Calculated properties

We ran DFT (PBE) on ScCuB4 in Cmmm and found that its unit cell volume is 220.3 Å³ and its number of formula units Z is 4. We ran r2SCAN+rVV10 on CaAg2Cd10 in Fmmm and found that its unit cell volume is 1106 Å³ and its number of atoms in the cell is 52. We ran bond-order (force field) on ordered Cd0.5Zn0.5Te in R3m and found that its unit cell volume (hexagonal axes, 12 atoms) is 368.1 Å³. When Ca3Fe6NiB2 in R-3m is calculated with DFT (PBE), the unit cell volume (hexagonal axes, Z = 3) is 509.0 Å³.